DFT results

[r2SCAN+rVV10] Cs2NpPd2S4 (space group C2/m, No. 12): volume magnetization μ0M = 0.15 T, spin polarization at the Fermi level = 7 %
[DFT-r2SCAN] Fe2Zn (space group I4/mmm): volume magnetization μ0M = 1.62 T, spin polarization at the Fermi level = -48 %
[DFT-r2SCAN] Mn7Ti5 (space group P-3m1, No. 164): volume magnetization μ0M = 0.51 T, spin polarization at the Fermi level = 6 %
[DFT-r2SCAN] AgF6KTl (space group C2, No. 5): volume magnetization μ0M = 0.071 T
[r2SCAN+rVV10] Cl6LiPuRb (space group P-31c, No. 163): volume magnetization μ0M = 0.17 T
[DFT-r2SCAN] AsFe2Hf4P (space group Pm, No. 6): volume magnetization μ0M = 0.002 T, spin polarization at the Fermi level = 3 %
[DFT-r2SCAN] Cs2F6NaNp (space group Fm-3m, No. 225): volume magnetization μ0M = 0.24 T
[r2SCAN+rVV10] Ag3Cl7Np (space group Cm, No. 8): volume magnetization μ0M = 0.12 T
[DFT-r2SCAN] BaCr2CuO8 (space group P-1, No. 2): volume magnetization μ0M = 0.073 T
[r2SCAN+rVV10] BaCaPtAl (space group R3m): volume magnetization μ0M = 0.065 T, spin polarization at the Fermi level = 4 %
[DFT-r2SCAN] CuO4Rh2 (space group I4_1/amd, No. 141): volume magnetization μ0M = 0.15 T, spin polarization at the Fermi level = -94 %
[DFT-r2SCAN] CeCu2In (space group Fm-3m, No. 225): volume magnetization μ0M = 0.13 T, spin polarization at the Fermi level = 63 %
[DFT-r2SCAN] NpO6Y2 (space group P4_2/mnm, No. 136): volume magnetization μ0M = 0.088 T
[r2SCAN+rVV10] K2Pa2S5 (space group Cmce, No. 64): volume magnetization μ0M = 0.11 T
[DFT-r2SCAN] GeMnPt5 (space group P4/mmm, No. 123): volume magnetization μ0M = 0.46 T, spin polarization at the Fermi level = 12 %
[DFT-r2SCAN] La2NiRh3Ga4 (space group P-4m2): volume magnetization μ0M = 0.015 T, spin polarization at the Fermi level = 14 %
[DFT-r2SCAN] Sr4GaBi (space group C2/c): volume magnetization μ0M = 0.048 T, spin polarization at the Fermi level = 23 %
[r2SCAN+U] CaO12P3TiW (space group Cc, No. 9): volume magnetization μ0M = 0.048 T
[r2SCAN+rVV10] RbNpI4 (space group P-1): volume magnetization μ0M = 0.16 T
[DFT-r2SCAN] GeNi9Sr2 (space group Cmmm, No. 65): volume magnetization μ0M = 0.20 T, spin polarization at the Fermi level = -48 %
[r2SCAN+U] AgBr6CeCs2 (space group Fm-3m, No. 225): volume magnetization μ0M = 0.031 T